First-principles data

Al4As4InSb in I-4m2, constrained to the GaAl4As4Sb lattice by r2SCAN meta-GGA => lowest ω_opt(Γ) (< 0 if imaginary) 53.93 cm^-1, average high-frequency dielectric constant 9.101, n∞ (orientational average) 3.017
HfIn2O6Zn in R3 by r²SCAN+D3(BJ) => lowest ω_opt(Γ) (< 0 if imaginary) 112.1 cm^-1, average high-frequency dielectric constant 4.341, n∞ (orientational average) 2.083, birefringence n∥ − n⊥ relative to the optic axis -0.075
BCRb in P63/mmc by GGA-PBEsol => lowest ω_opt(Γ) (< 0 if imaginary) 66.03 cm^-1
Rh2ScTi in P4/mmm by PET-OMat-S (machine-learned potential) => lowest ω_opt(Γ) (< 0 if imaginary) 90.02 cm^-1
cubic magnesium dioxide, under uniaxial strain of -1.5% in the [001] direction by MACE-MPA-0 (machine-learned potential) => lowest ω_opt(Γ) (< 0 if imaginary) 175.8 cm^-1
GaAl5P3As3 in P3m1 by GGA-PBEsol => lowest ω_opt(Γ) (< 0 if imaginary) 44.57 cm^-1, κl,avg (300 K) 33.31 W/m-K, 300 K lattice thermal conductivity (LTC) transverse to the c axis 39.78 W/m-K, directionally averaged lattice thermal conductivity at 300 K without isotope scattering 33.52 W/m-K
S2SeTe2Zn5 in Cm, biaxially strained by +2% in the (001) plane by HSE06 hybrid DFT => lowest ω_opt(Γ) (< 0 if imaginary) 54.68 cm^-1
Pt2B in P63/mmc, +2.25% biaxial strain in the (0001) plane by GGA-PBEsol => lowest ω_opt(Γ) (< 0 if imaginary) 15.73 cm^-1
Al2O7Ti2 in Fd-3m by rigid-ion Morse (force field) => lowest ω_opt(Γ) (< 0 if imaginary) -195.2 cm^-1
CdHfO3 in Cmcm, on the lattice of CaHfO3 by r2SCAN meta-GGA => lowest ω_opt(Γ) (< 0 if imaginary) 38.86 cm^-1
AgGaMgRh in F-43m by GGA-PBEsol => lowest ω_opt(Γ) (< 0 if imaginary) 114.7 cm^-1, EPC constant λ 0.494, electron mean free path λ (300 K) 9.041 nm
Al3IrNiRhZr3 in P-6 by PET-OMat-S (machine-learned potential) => lowest ω_opt(Γ) (< 0 if imaginary) 114.4 cm^-1
SnGe3 in R-3m, +3% uniaxial strain along [11-20], other dimensions held by SevenNet-l3i5 (machine-learned potential) => lowest ω_opt(Γ) (< 0 if imaginary) 34.58 cm^-1
NiAs-type IrSn in P63/mmc, at p = 6 GPa by HSE06 hybrid DFT => lowest ω_opt(Γ) (< 0 if imaginary) 116.6 cm^-1
vanadium hemicarbide (V2C) in R-3m by HSE06 hybrid DFT => lowest ω_opt(Γ) (< 0 if imaginary) 230.8 cm^-1
HfMgN4TiZn in P2/m, biaxially strained by +1.2% in the (001) plane by r2SCAN meta-GGA => lowest ω_opt(Γ) (< 0 if imaginary) -224.1 cm^-1